Calculated properties

According to PBEsol, AuAlS2 (#160) has a harmonic mean of the directional hole effective masses of 0.610 m_e and a median of the optical transition energies of 4.468 eV.

According to r2SCAN, Ba2SbBr (#166) has an electron effective mass of 0.43 m_e.

According to r2SCAN, PtSc6S4 (#63) has a Sc–S nearest-neighbor distance of 2.55 Å and a Pt–Sc nearest-neighbor distance of 2.69 Å.

At the r2SCAN level, Ta2MoIr (Fm-3m) shows a min. optical phonon freq. at Γ (imag. as negative) of 135.8 cm-1.

According to r2SCAN, BaAg (#221) has a mean atoms-in-molecules (AIM) charge on Ba of 1.14 e and a mean atoms-in-molecules (AIM) charge on Ag of -1.14 e.

According to PBEsol, zircon-type gadolinium vanadate (ε_[001] = -2.4%, uniaxial) has a ⟨ε_⊥⟩ of 0.727 %.

At the r2SCAN level, Sc3AgN (#221) shows a formation energy per atom of -1.0 eV per atom.

According to r2SCAN, Y2NiRhAl (#44) has an elastic stiffness constant C11 of 157 GPa, an elastic stiffness constant C12 of 94.3 GPa, an elastic stiffness constant C13 of 80.9 GPa, an elastic stiffness constant C22 of 152 GPa, an elastic stiffness constant C23 of 55.4 GPa and an elastic stiffness constant C33 of 175 GPa.

According to r2SCAN, Al2SiTe (#12) (non-spin-polarized) has a volume of 27 Å³ per atom.

According to r2SCAN+rVV10, a film of Ir2P (111) [Fm-3m] on AgGaSe2 (110) [I-42d] (remark: this method failed a lab check: work of separation) has a work of separation W_sep of 1.59 J m-2.

At the r2SCAN level, the (101) facet of TiTa2Fe2CoAs3 (#44) (non-spin-polarized) (remark: may be polar) shows an E_surf of 2.2 J m-2.

According to r2SCAN, YPtIn2 (Cmcm) has a density of states at the Fermi level of 0.36 per eV per atom.

According to HSE06 + SOC, n-type carriers in Sr4Al6CrO16 (#119) (remark: The electrons are so heavy that they may hop rather than move in bands, which the calculation assumes) has a max. power factor/τ (T = 300 K) of 3.3 ×10¹⁰ W/(m K² s), a max. power factor/τ (T = 600 K) of 2.6 ×10¹⁰ W/(m K² s) and a max. power factor/τ (T = 900 K) of 2.0 ×10¹⁰ W/(m K² s).

At the evGW0 from r2SCAN level, SrYF5 (#15) shows an evGW0 direct band gap of 12.10 eV.

At the HSE06 level, RhSbBr6 (C2) shows a theoretical minimum vertical gap between the valence and conduction bands of 2.07 eV, a theoretical band-gap energy (incl. SOC) of 1.81 eV and a theoretical minimum direct band gap with spin-orbit coupling of 2.04 eV.

At the r2SCAN level, VFePt6 (#123) shows a perceptual lightness L* of 85, a CIELAB a* (+ red, − green) of 3, a CIELAB yellow-blue coordinate b* of 1 and a CIELAB chroma C* of 4.